Calculated properties

- Hg2SnSiP4 (I-4), holes: r2SCAN with spin–orbit coupling (remark: The undoped crystal's own electrons and holes change the coefficient by 10 μV/K or more up to 10¹⁸ per cm³ at 900 K, and the second set's often at heavier doping and lower temperature too. Those values hang on the gap, and on giving electrons and holes the same relaxation time. r2SCAN usually makes a gap too narrow. HSE06 gives these bands a gap of 1.17 eV) thermoelectric power at 900 K and a carrier density of 1e+18 cm⁻³ 460 μV K⁻¹, thermoelectric power at 900 K and a carrier density of 1e+19 cm⁻³ 509 μV K⁻¹, thermoelectric power at 900 K and a carrier density of 1e+20 cm⁻³ 318 μV K⁻¹, thermoelectric power at 900 K and a carrier density of 1e+21 cm⁻³ 143 μV K⁻¹
- Y5RuIr2 (Pbam): r2SCAN Drude plasma energy ħΩ_p 2.33 eV, RMS Fermi velocity 2.92 ×10⁵ m/s, ρλ 28.7 ×10⁻¹⁶ Ω m², lowest plasma frequency ωp 2.18 eV, largest principal value of ωp 2.51 eV, product of resistivity and electron mean free path along the most favourable axis 24.8 ×10⁻¹⁶ Ω m²
- SmPtAs (P63/mmc): r2SCAN density of states at the Fermi energy 0.26 per eV per atom
- HgSiO₃ (No. 167): PBEsol strong optical absorption onset E_onset at 10 μm⁻¹ 3.225 eV, 589 nm reflectivity 17.86 %, n at 589 nm 2.464, k (589 nm) 0.011, n at 193 nm 2.451, k (193 nm) 0.889
- ordered Hf₁.₅Ti₀.₅Zn (No. 99): r2SCAN shear modulus G 63.8 GPa, E-modulus 162 GPa, Poisson ratio (ν) 0.27, crystal density 10.6 g cm⁻³, bulk modulus −V(∂P/∂V) 118 GPa, A^U 1.6
- Er₃NdS₆ (No. 11), terbium replacing neodymium (Tb_{Nd}): r2SCAN with HSE06 band edges (remark: 4f levels left out) (+2/0) level relative to the valence band maximum 0.00 eV, (+2/0) level's depth below the conduction band minimum 1.80 eV
- LaYNi2Si4 (Amm2): r2SCAN shear modulus G 72.4 GPa, E-modulus 181 GPa, Poisson ratio (ν) 0.25, crystal density 5.56 g cm⁻³, bulk modulus −V(∂P/∂V) 121 GPa, A^U 0.21
- AlCo₄S₈ (No. 216): r2SCAN EFG Vzz (Co) -2.35 ×10²¹ V/m², asymmetry parameter of the electric field gradient at Co 0.00, size of the Co NMR quadrupolar coupling CQ 23.8 MHz, highest Co NQR frequency 5.11 MHz, EFG Vzz (Al) 0.00 ×10²¹ V/m²